Zn2Sn2AsP3 (C2), (110) surface, ending in half a plane of Zn over P, from the bulk band edges; DFT-r2SCAN; surface electron affinity χ: 4.16 eV
LiNb13O33 (C2/m, monoclinic), (100) surface plane, terminated by a half-occupied layer of O over Nb, O, a half-occupied layer of O, NbO, O, a half-occupied layer of O and NbO2, from the bulk band edges; DFT-r2SCAN; surface electron affinity χ: 4.01 eV
SrGa2S4 (Fddd, orthorhombic), (010) surface plane, terminated by S over 2 Sr, from the bulk band edges; DFT-r2SCAN; surface electron affinity χ: 2.04 eV
Sr4AlNbO8 (P21/c, monoclinic), (100) surface plane, terminated by Sr over O, from the bulk band edges; DFT-r2SCAN; surface electron affinity χ: -0.12 eV